Simulation summary

compound & space group & functional & result \\
\hline
PtAu$_5$ & #65 & AM05 & cell volume 201.6 Å³; number of formula units Z 2 \\
Y$_2$Co$_5$Si$_4$ & #64 & PBE & unit cell volume 637.6 Å³; number of formula units Z 4 \\
BaCaCdAs2 & Cmc21 & r2SCAN & unit cell volume (Z = 4) 570.8 Å³ \\
Sn$_3$S$_2$Se$_4$ & #8 & PBE+D3(BJ) & cell volume (18 atoms) 440.4 Å³; volume per atom 24.47 Å³ \\
Ba$_3$SnS$_4$ & #221 & r²SCAN+rVV10 & cell volume (Z = 1) 245.8 Å³ \\
CaMg$_2$SbAs & #156 & HSE06 & unit cell volume (5 atoms) 129.2 Å³ \\
ZnHg3Te4 & P-43m & MACE-MPA-0 (machine-learned potential) & unit-cell volume (8 atoms) 281.3 Å³ \\
Lu$_5$Ge$_3$ & #193 & PBEsol & cell volume V 356.0 Å³; number of atoms in the cell 16 \\
Sc$_4$IrZn$_3$ & #123 & PBEsol & unit cell volume 139.4 Å³; number of atoms in the cell 8 \\
RbLi2InCl6 & R-3 & HSE06 & unit cell volume (hexagonal axes) 850.3 Å³; number of formula units Z 3 \\
BaZnGa$_2$ & #63 & PET-OMAD-S (machine-learned potential) & unit cell volume (Z = 4) 373.8 Å³ \\
diamond-cubic Ge & Fd-3m & PBE & unit cell volume 192.5 Å³; number of atoms in the cell 8; volume per atom 24.06 Å³ \\
BaTaP2 & R-3m & PBEsol & volume of the unit cell (hexagonal axes) 258.5 Å³; number of formula units Z 3; volume per atom 21.54 Å³ \\
Sc$_2$BiSbS$_6$ & #8 & rVV10 & unit-cell volume (20 atoms) 474.2 Å³ \\
TaPd$_2$ & #139 & N12 & unit cell volume (Z = 2) 93.86 Å³ \\
Ti2SiCN2 & P3m1 & PBEsol & unit cell volume 54.29 Å³; number of atoms in the cell 6 \\
Cs$_{2}$ZnCdAs$_{2}$ & P$\bar{4}$m2 & r2SCAN & volume of the conventional unit cell 182.5 Å³; number of atoms in the cell 6 \\
Sc$_2$ZnN & #194 & PBEsol & cell volume V (8 atoms) 123.2 Å³ \\
Au$_2$Ga$_2$SeTe$_3$ & #42 & PET-OMat-S (machine-learned potential) & volume of the conventional unit cell 1425 Å³; number of formula units Z 4 \\
Ca$_3$CuIn$_3$Si$_2$ & #189 & PBEsol & conventional cell volume 195.9 Å³; number of atoms in the cell 9; volume per atom 21.77 Å³ \\
Ra$_2$MgCaSe$_4$ & #10 & r2SCAN & volume of the unit cell (8 atoms) 248.3 Å³; volume per atom 31.03 Å³ \\
Sr$_2$VO$_3$F & #129 & PBE+U & volume of the conventional unit cell (14 atoms) 205.1 Å³ \\
TiRuAgGa & #119 & RPBE & volume of the unit cell 126.0 Å³; number of formula units Z 2; volume per atom 15.75 Å³ \\
Sr(PF$_6$)F & #14 & r2SCAN & volume of the unit cell 471.6 Å³; number of formula units Z 4 \\
pyrochlore Y2Hf2O7 & Fd-3m & r²SCAN+rVV10 & unit cell volume 1134 Å³; number of formula units Z 8 \\
lithium indium oxide & #166 & MACE-MPA-0 (machine-learned potential) & cell volume (hexagonal axes, Z = 3) 135.7 Å³; volume per atom 11.31 Å³ \\
LiYS$_2$ & #166 & LDA & cell volume V (hexagonal axes, Z = 3) 228.1 Å³ \\
Ni2Pd2SbAs & P4mm & HISS & volume of the unit cell (6 atoms) 89.03 Å³ \\
MgSe$_2$ & #58 & LDA & conventional cell volume 132.4 Å³; number of formula units Z 2; volume per atom 22.06 Å³ \\
MnW & Pm-3m & PBEsol & cell volume V 26.17 Å³; number of formula units Z 1 \\
NbWO$_4$ & #65 & PBE & unit cell volume 139.4 Å³; number of formula units Z 2; volume per atom 11.62 Å³ \\
Zr$_5$W & #12 & r2SCAN & unit cell volume (12 atoms) 262.6 Å³ \\